DFT results

crystal & symmetry & case & theory & remark & result \\
\hline
trigonal NbV2Se4Te2 & P3m1 & - & PBEsol+DMFT & - & Sommerfeld constant 45.000 mJ/(mol K²) \\
hexagonal Ba3Sr3InGa2 & P-62m & - & DFT (r2SCAN) & - & energy above the hull (EAH) 41 meV/atom; atomization energy per atom 2.52 eV atom⁻¹; density of states at the Fermi level 0.50 per eV per atom; unrenormalized Sommerfeld coefficient γ0 10.62 mJ/(mol K²); D_calc 4.22 g/cm^3 \\
RhLi7 & Fm-3m & - & PBEsol+DMFT & - & Sommerfeld constant 7.432 mJ/(mol K²) \\
tetragonal CrRh6Pd & P4/mmm & - & DFT (r2SCAN) & - & energy above the hull (EAH) 29 meV/atom; atomization energy per atom 5.08 eV atom⁻¹; density of states at the Fermi level 0.99 per eV per atom; unrenormalized Sommerfeld coefficient γ0 18.72 mJ/(mol K²); D_calc 11.69 g/cm^3 \\
Ac3MnRe2N8 & P-3m1 & - & DFT (r2SCAN) & - & energy above the hull (EAH) 1 meV/atom; atomization energy per atom 5.78 eV atom⁻¹; density of states at the Fermi level 0.17 per eV per atom; unrenormalized Sommerfeld coefficient γ0 5.6 mJ/(mol K²); D_calc 9.40 g/cm^3; DFT+SOC formation energy -0.967 eV atom⁻¹ \\
tetragonal MnFe2Ni & P4/mmm & -0.8% biaxial strain in the (001) plane & PBEsol+DMFT & - & Sommerfeld constant 37.348 mJ/(mol K²) \\
rhombohedral neodymium aluminum borate (NdAl3(BO3)4) & R32 & - & DFT (r2SCAN) & - & constant-volume heat capacity (Cv, 50 K) 22 J/(mol K); constant-volume heat capacity (Cv, 100 K) 82 J/(mol K); constant-volume heat capacity (Cv, 200 K) 208 J/(mol K); constant-volume heat capacity (Cv, 298 K) 292 J/(mol K); constant-volume heat capacity (Cv, 600 K) 414 J/(mol K); constant-volume heat capacity (Cv, 1000 K) 462 J/(mol K) \\
amorphous Sn0.58Ga0.35In0.07O1.79 & - & - & r²SCAN+rVV10 & a learned potential made the glass & S_vib at room temperature 2.33 k_B per atom; ZPVE 69.4 meV/atom \\
CaVOSe2 & C2/m & - & DFT (r2SCAN) & - & constant-volume heat capacity (Cv, 50 K) 30.0 J/(mol K); constant-volume heat capacity (Cv, 100 K) 70.0 J/(mol K); constant-volume heat capacity (Cv, 200 K) 101.5 J/(mol K); constant-volume heat capacity (Cv, 298 K) 112.0 J/(mol K); constant-volume heat capacity (Cv, 600 K) 121.0 J/(mol K); constant-volume heat capacity (Cv, 1000 K) 123.5 J/(mol K) \\
hexagonal Nb3MoS6 & P6322 & - & DFT (r2SCAN) & - & energy above the hull (EAH) 24 meV/atom; atomization energy per atom 5.47 eV atom⁻¹; density of states at the Fermi level 0.09 per eV per atom; unrenormalized Sommerfeld coefficient γ0 2.2 mJ/(mol K²); D_calc 5.26 g/cm^3 \\
monoclinic Ba2Pr2Co4O11 & P2/m & - & r²SCAN+U & - & energy above the hull (EAH) 15 meV/atom; density of states at the Fermi level 0.11 per eV per atom; unrenormalized Sommerfeld coefficient γ0 4.8 mJ/(mol K²); D_calc 6.70 g/cm^3; net non-4f magnetic moment 0.00 μB per formula unit \\
PdSi & P4/nmm & - & DFT-PBEsol & - & entropy at 298.15 K 58.16 J/(mol K) \\
tetragonal Mg5Ag4Bi & P4/mmm & - & DFT (r2SCAN) & - & energy above the hull (EAH) 60 meV/atom; atomization energy per atom 2.40 eV atom⁻¹; density of states at the Fermi level 0.28 per eV per atom; unrenormalized Sommerfeld coefficient γ0 6.5 mJ/(mol K²); D_calc 6.40 g/cm^3; DFT+SOC formation energy -0.168 eV atom⁻¹ \\
trigonal W2MoVTe8 & P3m1 & +0.75% biaxial strain in the (0001) plane & PBEsol+DMFT & - & Sommerfeld constant 21.06 mJ/(mol K²) \\
PtAl4 & I4/mmm & - & DFT (r2SCAN) & - & minimum optical phonon frequency ω_min at the Γ point (imaginary modes negative) 79.33 1/cm; directionally averaged linear coefficient of thermal expansion (CTE) at room temperature 14.53 ×10⁻⁶ K⁻¹; CTE perpendicular to c at room temperature 14.27 ×10⁻⁶ K⁻¹; linear thermal expansivity along c at room temperature 15.05 ×10⁻⁶ K⁻¹; mean Gruneisen parameter ⟨γ⟩ (300 K) 2.133; Cp at room temperature 117.60 J/(mol K) \\
rhombohedral Mg2CoCr3S8 & R-3m & - & DFT (r2SCAN) & - & vibrational contribution to the entropy at 50 K 14 J/(mol K); vibrational contribution to the entropy at 100 K 70 J/(mol K); vibrational contribution to the entropy at 200 K 209 J/(mol K); vibrational contribution to the entropy at 298 K 321 J/(mol K); vibrational contribution to the entropy at 600 K 547 J/(mol K); vibrational contribution to the entropy at 1000 K 721 J/(mol K) \\